Cu3Ge4HgLi8 (space group P-43m, cubic) | r2SCAN+rVV10 | width of the clear window above the lowest plasmon 0.00 eV | width of the hyperbolic range of photon energy 0.00 eV | chroma C* 37 | lightness L* 50 | redness a* 32 | yellowness b* -18